Computed values

We ran DFT (r2SCAN) on Rh2FeSe4 (Cm, monoclinic) and found that its shear elastic modulus is 40.0 GPa, its Young's modulus E is 105 GPa, its Poisson's ratio is 0.31, its ρ_calc is 7.47 g/cm^3, its bulk modulus B is 91.7 GPa and its elastic anisotropy (universal index) is 0.24.
When Ta3NbC (C2/m) is calculated with DFT (r2SCAN), the shear elastic modulus is 85 GPa and the Young's modulus E is 225 GPa.
We ran DFT (r2SCAN) on NiFeAs4 (P2/m, monoclinic) and found that its shear elastic modulus is 85 GPa and its Young's modulus E is 209 GPa.
We ran r2SCAN+rVV10 on Bi4RbSe7 (C2/m, monoclinic) and found that its shear elastic modulus is 15 GPa and its Young's modulus E is 37 GPa.
We ran DFT (r2SCAN) on Co2Si3 (P-3m1) and found that its shear elastic modulus is 107 GPa and its Young's modulus E is 273 GPa.
We ran DFT (r2SCAN) on Co3YGe2 (P6/mmm, hexagonal) and found that its shear elastic modulus is 107 GPa, its Young's modulus E is 264 GPa, its Poisson's ratio is 0.23, its ρ_calc is 7.96 g/cm^3, its bulk modulus B is 164 GPa and its elastic anisotropy (universal index) is 0.05.
When Y4Te3 (I-43d, cubic) is calculated with r2SCAN+rVV10, the shear elastic modulus is 37.5 GPa, the Young's modulus E is 96.2 GPa, the Poisson's ratio is 0.28, the ρ_calc is 6.53 g/cm^3, the bulk modulus B is 73.8 GPa and the elastic anisotropy (universal index) is 0.94.
When Co21Ge2B6 (Fm-3m, cubic) is calculated with DFT (r2SCAN), the shear elastic modulus is 89 GPa and the Young's modulus E is 237 GPa.
We ran DFT (r2SCAN) on PdSrGeN (P4/nmm, tetragonal) and found that its shear elastic modulus is 45.7 GPa, its Young's modulus E is 119 GPa, its Poisson's ratio is 0.30, its ρ_calc is 6.50 g/cm^3, its bulk modulus B is 99.7 GPa and its elastic anisotropy (universal index) is 0.41.
When Al4NiY2Si2 (I4/mmm, tetragonal) is calculated with DFT (r2SCAN), the shear elastic modulus is 71.9 GPa, the Young's modulus E is 174 GPa, the Poisson's ratio is 0.21, the ρ_calc is 4.13 g/cm^3, the bulk modulus B is 101 GPa and the elastic anisotropy (universal index) is 0.04.
When Ca4AsPO (I4mm) is calculated with DFT (r2SCAN), the shear elastic modulus is 46.2 GPa, the Young's modulus E is 111 GPa, the Poisson's ratio is 0.21, the ρ_calc is 3.02 g/cm^3, the bulk modulus B is 63.1 GPa and the elastic anisotropy (universal index) is 0.10.
When Tb2CF2 (P-3m1, trigonal) is calculated with r2SCAN+D4, the shear elastic modulus is 77 GPa and the Young's modulus E is 194 GPa.
We ran DFT (r2SCAN) on Sn3Au7Y3 (P6_3/m, hexagonal) and found that its shear elastic modulus is 24 GPa and its Young's modulus E is 66 GPa.
When CaCd2Cl6 (Pnnm) is calculated with DFT (r2SCAN), the shear elastic modulus is 15 GPa and the Young's modulus E is 38 GPa.
When PdNiSrGe2 (I-4m2, tetragonal) is calculated with DFT (r2SCAN), the shear elastic modulus is 37.3 GPa, the Young's modulus E is 96.9 GPa, the Poisson's ratio is 0.30, the ρ_calc is 7.00 g/cm^3, the bulk modulus B is 79.6 GPa and the elastic anisotropy (universal index) is 0.43.
When chalcopyrite silver gallium telluride is calculated with DFT (r2SCAN), the shear elastic modulus is 18 GPa and the Young's modulus E is 47 GPa.
We ran DFT (r2SCAN) on tin diselenide (Pa-3, cubic) and found that its shear elastic modulus is 12 GPa and its Young's modulus E is 34 GPa.
We ran DFT (r2SCAN) on Zr4P3S (R-3m, rhombohedral) and found that its shear elastic modulus is 74.8 GPa, its Young's modulus E is 188 GPa, its Poisson's ratio is 0.26, its ρ_calc is 5.48 g/cm^3, its bulk modulus B is 130 GPa and its elastic anisotropy (universal index) is 1.1.
When Co5TaSc4 (P4/mmm, tetragonal) is calculated with DFT (r2SCAN), the shear elastic modulus is 71.1 GPa, the Young's modulus E is 177 GPa, the Poisson's ratio is 0.25, the ρ_calc is 7.09 g/cm^3, the bulk modulus B is 117 GPa and the elastic anisotropy (universal index) is 0.02.
When LaNiP (P63/mmc) is calculated with DFT (r2SCAN), the shear elastic modulus is 51.1 GPa, the Young's modulus E is 133 GPa, the Poisson's ratio is 0.31, the ρ_calc is 6.61 g/cm^3, the bulk modulus B is 113 GPa and the elastic anisotropy (universal index) is 0.04.
When Mn7Sb10O18I8 (P-1, triclinic) is calculated with r2SCAN+U+rVV10, the shear elastic modulus is 14 GPa and the Young's modulus E is 35 GPa.
When stoiberite (V2Cu5O10) is calculated with r2SCAN+U, the shear elastic modulus is 36 GPa and the Young's modulus E is 90 GPa.